Simulation summary

compound  symmetry  theory  result
ordered Nb$_{0.5}$Ta$_{0.5}$  Cmmm  mBEEF  unit-cell volume (4 atoms) 69.63 Å³; volume per atom 17.41 Å³
Hf$_3$C$_2$N  I4/mmm  GGA-PBEsol  cell volume (Z = 2) 143.6 Å³; volume per atom 11.96 Å³